Computed values

## Co$_{3}$Mg$_{2}$Sb in No. 166, antimony-121 Mössbauer spectra
r2SCAN results
isomeric shift of Sb referred to InSb: 2.53 mm/s
Sb quadrupole interaction eQV_zz: 4.29 mm/s
zz component of the Sb electric-field-gradient tensor in its principal axis system: -9.78 ×10²¹ V/m²
Sb quadrupolar asymmetry parameter η$_{Q}$: 0.00

## InSbCl$_{6}$ in No. 143, antimony-121 Mössbauer spectra
r2SCAN+rVV10 results
isomeric shift of Sb referred to InSb: -10.90 mm/s
Sb quadrupole interaction eQV_zz: -0.72 mm/s
zz component of the Sb electric-field-gradient tensor in its principal axis system: 1.65 ×10²¹ V/m²
Sb quadrupolar asymmetry parameter η$_{Q}$: 0.00

## SrCo2Sb2 in I4/mmm, 121Sb Mössbauer spectrum
r2SCAN results
isomeric shift of Sb referred to InSb: 1.39 mm/s
Sb quadrupole interaction eQV_zz: -8.97 mm/s
zz component of the Sb electric-field-gradient tensor in its principal axis system: 20.5 ×10²¹ V/m²
Sb quadrupolar asymmetry parameter η$_{Q}$: 0.00

## Au$_{7}$Ba$_{2}$Sb in No. 115, antimony-121 Mössbauer spectra
r2SCAN results
isomeric shift of Sb referred to InSb: -1.21 mm/s
Sb quadrupole interaction eQV_zz: 9.42 mm/s
zz component of the Sb electric-field-gradient tensor in its principal axis system: -21.5 ×10²¹ V/m²
Sb quadrupolar asymmetry parameter η$_{Q}$: 0.00

## Rh$_{5}$Ca$_{2}$B$_{2}$Sb in No. 127, antimony-121 Mössbauer spectra
r2SCAN results
isomeric shift of Sb referred to InSb: 2.34 mm/s
Sb quadrupole interaction eQV_zz: -10.13 mm/s
zz component of the Sb electric-field-gradient tensor in its principal axis system: 23.1 ×10²¹ V/m²
Sb quadrupolar asymmetry parameter η$_{Q}$: 0.00

## Mg2AlSbO6 in R3, 121Sb Mössbauer spectrum
r2SCAN results
isomeric shift of Sb referred to InSb: 8.25 mm/s
Sb quadrupole interaction eQV_zz: -0.25 mm/s
zz component of the Sb electric-field-gradient tensor in its principal axis system: 0.57 ×10²¹ V/m²
Sb quadrupolar asymmetry parameter η$_{Q}$: 0.00

## orthorhombic Ni$_{3}$Sb, antimony-121 Mössbauer spectra
r2SCAN results
isomeric shift of Sb referred to InSb: 3.65 mm/s
Sb quadrupole interaction eQV_zz: 0.54 mm/s
zz component of the Sb electric-field-gradient tensor in its principal axis system: -1.23 ×10²¹ V/m²
Sb quadrupolar asymmetry parameter η$_{Q}$: 0.81

## Mg$_{2}$Na$_{3}$SbSe$_{6}$ in No. 12, antimony-121 Mössbauer spectra
r2SCAN results
isomeric shift of Sb referred to InSb: 1.55 mm/s
Sb quadrupole interaction eQV_zz: 0.34 mm/s
zz component of the Sb electric-field-gradient tensor in its principal axis system: -0.77 ×10²¹ V/m²
Sb quadrupolar asymmetry parameter η$_{Q}$: 0.37

## GaTi$_{5}$Sb$_{2}$ in No. 140, antimony-121 Mössbauer spectra
r2SCAN results
isomeric shift of Sb referred to InSb: 2.28 mm/s
Sb quadrupole interaction eQV_zz: -5.60 mm/s
zz component of the Sb electric-field-gradient tensor in its principal axis system: 12.8 ×10²¹ V/m²
Sb quadrupolar asymmetry parameter η$_{Q}$: 0.72

## LaSbS3 in P21/c, 121Sb Mössbauer spectrum
r2SCAN+rVV10 results
isomeric shift of Sb referred to InSb: -3.46 mm/s
Sb quadrupole interaction eQV_zz: 11.70 mm/s
zz component of the Sb electric-field-gradient tensor in its principal axis system: -26.7 ×10²¹ V/m²
Sb quadrupolar asymmetry parameter η$_{Q}$: 0.21

## In$_{2}$Au$_{8}$Sb in No. 2, antimony-121 Mössbauer spectra
r2SCAN results
isomeric shift of Sb referred to InSb: -2.09 mm/s
Sb quadrupole interaction eQV_zz: 4.29 mm/s
zz component of the Sb electric-field-gradient tensor in its principal axis system: -9.79 ×10²¹ V/m²
Sb quadrupolar asymmetry parameter η$_{Q}$: 0.59

## Pd$_{14}$NbSb in No. 123, antimony-121 Mössbauer spectra
r2SCAN results
isomeric shift of Sb referred to InSb: 1.99 mm/s
Sb quadrupole interaction eQV_zz: 2.10 mm/s
zz component of the Sb electric-field-gradient tensor in its principal axis system: -4.79 ×10²¹ V/m²
Sb quadrupolar asymmetry parameter η$_{Q}$: 0.00

## TiTl$_{2}$Sb$_{2}$Se$_{6}$ in No. 12, antimony-121 Mössbauer spectra
r2SCAN+rVV10 results
isomeric shift of Sb referred to InSb: -7.06 mm/s
Sb quadrupole interaction eQV_zz: 0.41 mm/s
zz component of the Sb electric-field-gradient tensor in its principal axis system: -0.94 ×10²¹ V/m²
Sb quadrupolar asymmetry parameter η$_{Q}$: 0.67

## Cl₆LiRb₂Sb in Fm3̄m, Sb-121 Moessbauer spectrometry
r2SCAN+rVV10 results
isomeric shift of Sb referred to InSb: -10.96 mm/s
Sb quadrupole interaction eQV_zz: 0.00 mm/s

## SnAu$_{2}$BaSb in No. 119, antimony-121 Mössbauer spectra
r2SCAN+rVV10 results
isomeric shift of Sb referred to InSb: -1.31 mm/s
Sb quadrupole interaction eQV_zz: 6.61 mm/s
zz component of the Sb electric-field-gradient tensor in its principal axis system: -15.1 ×10²¹ V/m²
Sb quadrupolar asymmetry parameter η$_{Q}$: 0.00

## In$_{6}$ZnSb$_{2}$ in No. 189, antimony-121 Mössbauer spectra
r2SCAN+rVV10 results
isomeric shift of Sb referred to InSb: -1.98 mm/s
Sb quadrupole interaction eQV_zz: 3.23 mm/s
zz component of the Sb electric-field-gradient tensor in its principal axis system: -7.37 ×10²¹ V/m²
Sb quadrupolar asymmetry parameter η$_{Q}$: 0.00

## Hg$_{3}$AgSbO$_{6}$ in No. 167, antimony-121 Mössbauer spectra
r2SCAN results
isomeric shift of Sb referred to InSb: 7.25 mm/s
Sb quadrupole interaction eQV_zz: 0.05 mm/s
zz component of the Sb electric-field-gradient tensor in its principal axis system: -0.11 ×10²¹ V/m²
Sb quadrupolar asymmetry parameter η$_{Q}$: 0.00

## Sc$_{2}$SbTe in No. 166, antimony-121 Mössbauer spectra
r2SCAN+rVV10 results
isomeric shift of Sb referred to InSb: 1.58 mm/s
Sb quadrupole interaction eQV_zz: -0.19 mm/s
zz component of the Sb electric-field-gradient tensor in its principal axis system: 0.44 ×10²¹ V/m²
Sb quadrupolar asymmetry parameter η$_{Q}$: 0.00

## Cl₆KRb₂Sb in P2₁/c, Sb-121 Moessbauer spectrometry
r2SCAN+rVV10 results
isomeric shift of Sb referred to InSb: -10.89 mm/s
Sb quadrupole interaction eQV_zz: -0.45 mm/s
zz component of the Sb electric-field-gradient tensor in its principal axis system: 1.02 ×10²¹ V/m²
Sb quadrupolar asymmetry parameter η$_{Q}$: 0.71

## Rh$_{4}$SrSb$_{2}$ in No. 136, antimony-121 Mössbauer spectra
r2SCAN results
isomeric shift of Sb referred to InSb: 2.06 mm/s
Sb quadrupole interaction eQV_zz: -2.31 mm/s
zz component of the Sb electric-field-gradient tensor in its principal axis system: 5.27 ×10²¹ V/m²
Sb quadrupolar asymmetry parameter η$_{Q}$: 0.67

## Rh$_{2}$Sr$_{2}$Sb in No. 15, antimony-121 Mössbauer spectra
r2SCAN results
isomeric shift of Sb referred to InSb: 1.64 mm/s
Sb quadrupole interaction eQV_zz: 1.54 mm/s
zz component of the Sb electric-field-gradient tensor in its principal axis system: -3.52 ×10²¹ V/m²
Sb quadrupolar asymmetry parameter η$_{Q}$: 0.91

## YRhSb in Pnma, 121Sb Mössbauer spectrum
r2SCAN results
isomeric shift of Sb referred to InSb: 2.34 mm/s
Sb quadrupole interaction eQV_zz: -3.48 mm/s
zz component of the Sb electric-field-gradient tensor in its principal axis system: 7.93 ×10²¹ V/m²
Sb quadrupolar asymmetry parameter η$_{Q}$: 0.18

## Rh$_{6}$HfSb in No. 123, antimony-121 Mössbauer spectra
r2SCAN results
isomeric shift of Sb referred to InSb: 1.80 mm/s
Sb quadrupole interaction eQV_zz: 0.02 mm/s

## Y3Sb2As in P-3m1, 121Sb Mössbauer spectrum
r2SCAN+rVV10 results
isomeric shift of Sb referred to InSb: 1.45 mm/s
Sb quadrupole interaction eQV_zz: -0.02 mm/s
zz component of the Sb electric-field-gradient tensor in its principal axis system: 0.042 ×10²¹ V/m²
Sb quadrupolar asymmetry parameter η$_{Q}$: 0.00

## Zr5InSb3 in P63/mcm, 121Sb Mössbauer spectrum
r2SCAN results
isomeric shift of Sb referred to InSb: 1.88 mm/s
Sb quadrupole interaction eQV_zz: -0.86 mm/s
zz component of the Sb electric-field-gradient tensor in its principal axis system: 1.95 ×10²¹ V/m²
Sb quadrupolar asymmetry parameter η$_{Q}$: 0.89

## Mg2SbH in P21/m, 121Sb Mössbauer spectrum
r2SCAN results
isomeric shift of Sb referred to InSb: 1.44 mm/s
Sb quadrupole interaction eQV_zz: 0.50 mm/s
zz component of the Sb electric-field-gradient tensor in its principal axis system: -1.14 ×10²¹ V/m²
Sb quadrupolar asymmetry parameter η$_{Q}$: 0.91